BaYCuSe3 (space group Cmcm) by r²SCAN+rVV10 and r²SCAN → αe 1.49, binding energy of the electron polaron 35 meV, electron effective mass including polaronic renormalisation 0.77 m_e, hole Fröhlich coupling constant 1.54, polaron binding energy Ep (holes) 36 meV, effective mass of the hole polaron 0.78 m_e
TiSiC2 (space group P3m1) by GGA-PBEsol → wavenumber of the lowest-lying optical phonon at the Brillouin zone centre (negative if imaginary) 200.3 cm⁻¹
TiFeCoZn (space group Pmmm) by r²SCAN → Vzz at the Ti nucleus -0.64 ×10²¹ V/m², η of the EFG at Ti 0.10, magnitude of the Ti quadrupole coupling constant 3.79 MHz, position of the highest-frequency peak in the titanium NQR spectrum 0.812 MHz, Vzz at the Fe nucleus 4.43 ×10²¹ V/m², η of the EFG at Fe 0.23
Ag7SnSe6 (space group R3) by r²SCAN → Vzz at the Sn nucleus -0.66 ×10²¹ V/m², η of the EFG at Sn 0.00
CoAsS (space group Pmn21) by HSE → theoretical minimum vertical gap between the valence and conduction bands 1.78 eV, theoretical Eg (with SOC) 0.78 eV [lab value: CoAsS (cobaltite, Pca21): band gap 0.5 eV]
gamma-CaP2O6 (space group Cc) by r²SCAN → number of 3p electrons per phosphorus atom in filled states 1.1, band center ε_3p − E_VBM of occupied P states -5.32 eV, number of 2p electrons per oxygen atom in filled states 5.1, band center ε_2p − E_VBM of occupied O states -2.55 eV
AlCrS3 (space group Pnma) by r²SCAN → mean-field critical temperature 168 K, asymptotic Curie temperature 161 K, magnon band width 50 meV, slowest magnon speed 0.41 km/s
Na2AgBr3 (space group Immm) by HSE → theoretical minimum vertical gap between the valence and conduction bands 4.07 eV, theoretical Eg (with SOC) 3.52 eV
Fe3Pd6Al (space group P21/m) by r²SCAN → ρλ along the worst axis 25.7 ×10⁻¹⁶ Ω m², spin polarization of the current 70 %
HfO2 (100) surface (space group C2/m), 10.3 Å thick layer by WC (remark: doubtful: it includes the strain energy of another functional's geometry) → surface energy γ 1.08 J m⁻²
rock-salt TbN, conduction electrons by HSE → max. power factor/τ (T = 300 K) 8.9 ×10¹⁰ W/(m K² s), max. power factor/τ (T = 600 K) 24 ×10¹⁰ W/(m K² s), max. power factor/τ (T = 900 K) 43 ×10¹⁰ W/(m K² s)
YFe2SiP (space group I4mm), Pt-for-Fe substitution (PtFe), 1 out of 10 by r²SCAN → density of electronic states g(E) within roughly 0.4 eV on either side of the Fermi level 0.478 states/eV per atom
In2MoSbO8 (space group Cmmm) by r²SCAN+U shifted to the HSE06 gap → n∞ 2.21, optical dielectric constant 4.88, refractive index at a wavelength of 589 nm 2.32, static electronic birefringence 0.254, double refraction for 589 nm light 0.310, Abbe no. 13
MnCo2Sn (space group Fm-3m), strained +1.12% in shear between [110] and [001] by HSE (remark: doubtful) → wavenumber of the lowest-lying optical phonon at the Brillouin zone centre (negative if imaginary) 149.3 cm⁻¹
LiAgGeO3 (space group P212121) by SevenNet-0 (machine-learned potential) → elastic Debye temperature θD 305.9 K
Zn3BeSe4 (space group P-43m), holes by r²SCAN+SOC → peak thermoelectric power factor per relaxation time at 600 K for a thermopower magnitude of 100 μV/K or more 29 ×10¹⁰ W/(m K² s)